Simulation summary

Q: What does r²SCAN give for intermetallic VCr2 (Fd-3m)?
A: The density of states within about 0.4 eV of the Fermi level is 1.154 states/eV per atom.

Task: estimate the GGA-PBEsol result for α-NbPd3 (-1.2% biaxial strain parallel to (001)).
Answer: density of states within about 0.2 eV of the Fermi level 0.463 states/eV per atom, mean Fermi velocity 4.627 10⁵ m/s, energy relative to the unstrained cell 4.619 meV/atom and mean in-plane stress, positive in tension -4.119 GPa